DFT results

Compound; Symmetry; Theory; Remark; Net magnetic moment [μB per formula unit]
monoclinic Ni12Pt2Pd; C2/m, #12; GGA-PBEsol; another spin order may be lower; 8.79